Tl2CuAsO4 [P2_1] was studied in DFT-r2SCAN, where its highest polar LO phonon frequency equals 842 cm^-1.

Hg2OS [P1] was studied in r²SCAN+rVV10, where its formation energy equals -0.5 eV per atom.

Within DFT-r2SCAN, a (13-1) slab of Zr2GeO6 [P2/c] is found to have an E_surf of 1.3 J m-2.

Electrons in CaSn2O5 [Cmcm] was studied in HSE06 + spin-orbit coupling, where its thermopower at 300 K for a doping level of 1e+18 cm⁻³ equals -340 uV/K, its thermopower at 300 K for a doping level of 1e+19 cm⁻³ equals -158 uV/K and its thermopower at 300 K for a doping level of 1e+20 cm⁻³ equals -43 uV/K.

Within PBEsol+DMFT, Sc2MnCo3 [P-3m1] (with the lattice vectors of Sc2MnRh3) is found to have a long-time d-shell moment in the paramagnet (maximum over sites) of 3.705 μ_B and a largest instantaneous d-electron local moment of 3.836 μ_B.

Y2RhAl3 [R-3m] was studied in DFT-r2SCAN, where its V/N equals 19 Å3/atom.

Within DFT-r2SCAN, a vacancy of Si next to a vacancy of Si in diamond cubic Si [Fd-3m] is found to have a (+/0) level relative to the valence band maximum of 0.04 eV, a (0/-) level relative to the valence band maximum of 0.49 eV and a (-/2-) level relative to the valence band maximum of 0.80 eV.

Within r²SCAN+rVV10, CuAs2Se [P3m1] is found to have a shear modulus μ of 25.9 GPa, an elastic modulus (E) of 66.9 GPa, a Poisson ratio of 0.29, a theoretical density of 5.81 g/cm3, a bulk modulus of elasticity of 51.7 GPa and a universal anisotropy index A^U of 0.69.

YGaI4 [C2/m] was studied in r²SCAN+rVV10, where its electron effective mass equals 1.00 m_0.

The 99Ru Mössbauer spectrum of C19H11NO2RuS [P-1] was studied in r²SCAN+rVV10, where its isomer shift (IS) at the Ru site relative to Ru metal equals -0.09 mm/s, its ruthenium nuclear quadrupole coupling e²Qq equals -1.38 mm/s, its zz component of the Ru electric-field-gradient tensor in its principal axis system equals -17.8 ×10²¹ V/m² and its Ru quadrupolar asymmetry parameter η_Q equals 0.07.

Rb2AgCmBr6 [Fm-3m] was studied in r²SCAN+rVV10, where its DOS effective mass m_d* of the conduction band equals 21 m_0, its conduction band effective density of states N_c at 300 K equals 2.3e+21 cm^-3, its gap to the next-higher conduction band in the same spin channel equals 0.12 eV, its valence-band hole effective mass equals 0.63 m_0, its valence band DOS mass equals 2.0 m_0 and its effective density of states in the valence band at 300 K equals 7.1e+19 cm^-3.

Within DFT-r2SCAN, BaBeSiO4 [Cm] is found to have a formation energy of -3.2 eV per atom.

Electrons in AsS2 [C2] was studied in r²SCAN + spin-orbit coupling, where its maximum S²σ/τ at 300 K for abs(S) ≥ 100 μV/K equals 8.4 ×10¹⁰ W/(m K² s).

Within DFT-r2SCAN, a (011) slab of La3BiO7 [Cmcm] (top layer 2 O, then O and 2 O) is found to have an outward relaxation of surface O atoms relative to the slab center of -0.98 angstrom.

ε-NiIn [P6/mmm] (evaluated at temperature T = 600 K) was studied in DFT-r2SCAN, where its median free path ℓ of the phonons that carry heat equals 7.0 nm, its median group velocity of heat-carrying phonons equals 2.1 km s⁻¹ and its thermal-conductivity-weighted median phonon lifetime equals 3.5 ps.

Na2BaSnO4 [I-42m] was studied in DFT-PBEsol, where its static k value equals 15.

Within DFT-r2SCAN, V8CrAl2 [C2/m] is found to have a zz component of the Cr electric-field-gradient tensor in its principal axis system of 3.65 ×10²¹ V/m², a Cr quadrupolar asymmetry parameter η_Q of 0.61, a magnitude of the Cr quadrupole coupling constant of 13.3 MHz, a highest nuclear quadrupole resonance frequency of chromium of 7.03 MHz, a zz component of the Al electric-field-gradient tensor in its principal axis system of -1.78 ×10²¹ V/m² and an Al quadrupolar asymmetry parameter η_Q of 0.16.

Li2PbSiO4 [I-42m] was studied in DFT-r2SCAN, where its V/N equals 11 Å3/atom.

Within r²SCAN + spin-orbit coupling, ordered GeTe0.75S0.25 [P2/c] (remark: The undoped crystal's own electrons and holes change the coefficient by 10 μV/K or more up to 10¹⁸ per cm³ at 600 K and up to 10¹⁹ at 900 K, and the second set's often at heavier doping and lower temperature too. Those values hang on the gap, and on giving electrons and holes the same relaxation time. r2SCAN usually makes a gap too narrow. HSE06 gives these bands a gap of 0.65 eV) is found to have an undoped conductivity-to-relaxation-time ratio in the third most conductive principal direction at 300 K of 0.00031 ×10¹⁸ per Ω m s, an undoped conductivity-to-relaxation-time ratio in the third most conductive principal direction at 600 K of 0.072 ×10¹⁸ per Ω m s and an undoped conductivity-to-relaxation-time ratio in the third most conductive principal direction at 900 K of 0.72 ×10¹⁸ per Ω m s.

Within DFT-r2SCAN, MoTe2F [R-3m] is found to have a calculated electronic band gap of 0.0 eV.

Co3IrGeSi3 [R3] was studied in DFT-PBEsol (remark: without LO-TO splitting), where its highest-frequency Γ mode without LO–TO splitting equals 406 cm^-1.

Within SCAN, ordered In0.25Ga0.5Al0.25Sb [Pmm2] is found to have a formation energy of -0.2 eV per atom.

Within HSE06 + spin-orbit coupling, Ag2BeSnS4 [I-42m] is found to have an intrinsic conductivity per unit relaxation time (σ/τ) at T = 900 K of 0.0010 ×10¹⁸ per Ω m s.

cubic GaAs (100) on tetragonal ZnSnAs2 (100), fit 3 was studied in r²SCAN+rVV10 with dielectric-dependent hybrid r²SCAN band edges (remark: not checked against measurements), where its VBO (GaAs − ZnSnAs2) equals -0.25 eV and its CBO (GaAs − ZnSnAs2) equals 0.47 eV.